Simulation summary

Calculations on NbMn2Ga5 (I4/mmm, #139) with r²SCAN yield a states at the Fermi level of 0.41 per eV per atom.
Calculations on HfRhIrAl (I-4m2, #119) with r²SCAN yield a states at the Fermi level of 0.21 per eV per atom.
With r²SCAN, we obtain for Ca5Au4Bi (P4/mmm, #123) a states at the Fermi level of 0.57 per eV per atom.
Calculations on Sc2InGe (P21/m) with r²SCAN yield a states at the Fermi level of 0.67 per eV per atom.
Calculations on TiMnPtGa (F-43m, #216) with r²SCAN yield a states at the Fermi level of 0.69 per eV per atom.
Calculations on CaPd8Al4 (I4/mmm) with r²SCAN yield a states at the Fermi level of 0.30 per eV per atom.
Calculations on Y2Au2Sn3 (Cmcm, #63) with r²SCAN yield a states at the Fermi level of 0.30 per eV per atom.
With r²SCAN, we obtain for TiMoGe (Pnma) a states at the Fermi level of 0.45 per eV per atom.
Calculations on Zr3Cr8Al (P1, #1) with r²SCAN yield a states at the Fermi level of 0.71 per eV per atom.
Calculations on Zr4Co3Zn (Pmm2, #25) with r²SCAN yield a states at the Fermi level of 0.61 per eV per atom.
With r²SCAN, we obtain for CaMgZn2Ga2 (P-3m1, #164) a states at the Fermi level of 0.29 per eV per atom.
Calculations on Y3Mg2Pd3In (Amm2, #38) with r²SCAN yield a states at the Fermi level of 0.67 per eV per atom.